Computed values

1. Ni3Ti-type HfPd3: PET-OMAD-S (machine-learned potential) conventional cell volume (Z = 4) 247.6 Å³
2. Mn3Sn (space group P63/mmc, #194): optB88-vdW conventional cell volume (Z = 2) 113.7 Å³, volume per atom 14.21 Å³
3. Au4BN2Cl (space group P4/mmm, #123): GGA-PBEsol conventional cell volume 123.5 Å³, number of formula units Z 1, volume per atom 15.43 Å³
4. BaMnO3 (barium manganite) (space group R3m, #160): r²SCAN conventional cell volume (hexagonal axes, Z = 9) 580.8 Å³